r2SCAN run on Mn2Ir in Pnma, #62 finished: energy of formation = -0.36 eV per atom
TM run on TiAl2 in P6/mmm, #191 finished: energy of formation = -0.32 eV per atom